Calculated properties

compound	symmetry	case	method	result
Ti2IrGa3	P6_3/mmc	-	DFT-r2SCAN	ρλ product along the least favorable axis 30.2 ×10⁻¹⁶ Ω m²
Al19VTe10S20	P1	(1-20) surface	r2SCAN+rVV10	γ_surf 0.8 J/m2